{"formula": "NbPt2Se4Te2", "sg": "Cm", "case": "ε_[010] = -1%, uniaxial", "xc": "rev-vdW-DF2", "theoretical band-gap energy [eV]": 0.00}
{"formula": "KRhBeH6", "sg": "P312", "xc": "HSE06 hybrid DFT", "theoretical band-gap energy [eV]": 2.71}
{"formula": "calcium hafnium oxide", "sg": "R-3c", "xc": "HSE06 hybrid DFT", "theoretical band-gap energy [eV]": 5.86}
{"formula": "BiCo2O6", "sg": "P42/mnm", "xc": "HSE06 hybrid DFT", "theoretical band-gap energy [eV]": 0.00}
{"formula": "C9H13FN6O3", "sg": "P-1", "xc": "r2SCAN+rVV10", "theoretical band-gap energy [eV]": 3.24}
{"formula": "AgZn2BO4", "sg": "Pmn21", "xc": "TASK", "theoretical band-gap energy [eV]": 2.00}
{"formula": "MnGeTeO6", "sg": "P6322", "xc": "r2SCAN+U+rVV10", "theoretical band-gap energy [eV]": 2.83}
{"formula": "Pb3ZrTi2O9", "sg": "Cm", "xc": "HSE06 hybrid DFT", "theoretical band-gap energy [eV]": 3.38}
{"formula": "MgRh4CoGa2", "sg": "P4/mmm", "case": "+3.6% shear strain between [001] and [110]", "xc": "DFT (PBEsol)", "theoretical band-gap energy [eV]": 0.00}
{"formula": "In6NP4As", "sg": "R3", "case": "+1% equibiaxial strain in (0001)", "xc": "HSE06 hybrid DFT", "theoretical band-gap energy [eV]": 0.45}
{"formula": "Ba3CdO4", "sg": "Cmmm", "case": "in the unit cell of Ba3SrO4", "xc": "HSE06 hybrid DFT", "theoretical band-gap energy [eV]": 2.57}
{"formula": "Pd3In", "sg": "P63/mmc", "xc": "r2SCAN meta-GGA", "theoretical band-gap energy [eV]": 0.00}
{"formula": "Tl2SnZn2Te4", "sg": "C2/m", "case": "on the lattice of Cs2SnZn2Te4", "xc": "r2SCAN+SOC", "theoretical band-gap energy [eV]": 0.75}
{"formula": "Ca2Pd2Sn", "sg": "C2/c", "xc": "HSE06 hybrid DFT", "theoretical band-gap energy [eV]": 0.00}
{"formula": "GeSb6S10", "sg": "R-3m", "case": "-1.5% biaxial strain in the (0001) plane", "xc": "HSE06 hybrid DFT", "theoretical band-gap energy [eV]": 0.80}
{"formula": "MgV8O20", "sg": "Pm", "xc": "HSE06 hybrid DFT", "theoretical band-gap energy [eV]": 0.00}